GeAs (space group R3m, #160), at T = 600 K / r2SCAN+rVV10 / phonon frequency below which 50% of the heat is carried: 62 cm^-1 / phonon frequency below which 90% of the heat is carried: 108 cm^-1
WAlYO6 (space group P-31c, #163), at T = 600 K / r2SCAN meta-GGA / phonon frequency below which 50% of the heat is carried: 69 cm^-1 / phonon frequency below which 90% of the heat is carried: 196 cm^-1
BaB2C2 (space group I4/mcm, #140), at T = 300 K / r2SCAN meta-GGA / phonon frequency below which 50% of the heat is carried: 260 cm^-1 / phonon frequency below which 90% of the heat is carried: 603 cm^-1
TiOBr (space group Pmmn), at 600 K / r2SCAN+U+rVV10 / phonon frequency below which 50% of the heat is carried: 92 cm^-1 / phonon frequency below which 90% of the heat is carried: 499 cm^-1
TiO2(B) (space group C2/m, #12), at T = 300 K / r2SCAN meta-GGA / phonon frequency below which 50% of the heat is carried: 77 cm^-1 / phonon frequency below which 90% of the heat is carried: 297 cm^-1
SrZnMn(PO4)2 (space group P-1), at 300 K / r2SCAN+U / phonon frequency below which 50% of the heat is carried: 51 cm^-1 / phonon frequency below which 90% of the heat is carried: 136 cm^-1
ZrP2S6 (space group P4_2/m, #84), at T = 300 K / r2SCAN meta-GGA / phonon frequency below which 50% of the heat is carried: 35 cm^-1 / phonon frequency below which 90% of the heat is carried: 91 cm^-1
Nb3HfO6 (space group R-3, #148), at T = 600 K / r2SCAN meta-GGA / phonon frequency below which 50% of the heat is carried: 49 cm^-1 / phonon frequency below which 90% of the heat is carried: 107 cm^-1
zircon-type VHoO4, at T = 300 K / r2SCAN meta-GGA / phonon frequency below which 50% of the heat is carried: 66 cm^-1 / phonon frequency below which 90% of the heat is carried: 176 cm^-1
Al5CoSc (space group P4/mmm, #123), at T = 300 K / r2SCAN meta-GGA / phonon frequency below which 50% of the heat is carried: 113 cm^-1 / phonon frequency below which 90% of the heat is carried: 248 cm^-1
IrSbSe4 (space group C2/m, #12), at T = 300 K / r2SCAN+rVV10 / phonon frequency below which 50% of the heat is carried: 59 cm^-1 / phonon frequency below which 90% of the heat is carried: 114 cm^-1
CuAlCr4S8 (space group F-43m), at 300 K / r2SCAN meta-GGA / phonon frequency below which 50% of the heat is carried: 47 cm^-1 / phonon frequency below which 90% of the heat is carried: 109 cm^-1
NiPdSi2 (space group P21/m), at 300 K / r2SCAN meta-GGA / phonon frequency below which 50% of the heat is carried: 68 cm^-1 / phonon frequency below which 90% of the heat is carried: 150 cm^-1
Ca5Bi3F (space group I4/mcm), at 300 K / r2SCAN+rVV10 / phonon frequency below which 50% of the heat is carried: 32 cm^-1 / phonon frequency below which 90% of the heat is carried: 136 cm^-1
BaBiO4B (space group Pnma, #62), at T = 300 K / r2SCAN meta-GGA / phonon frequency below which 50% of the heat is carried: 42 cm^-1 / phonon frequency below which 90% of the heat is carried: 169 cm^-1
Pd2La2O7 (space group Fd-3m, #227), at T = 600 K / r2SCAN meta-GGA / phonon frequency below which 50% of the heat is carried: 62 cm^-1 / phonon frequency below which 90% of the heat is carried: 211 cm^-1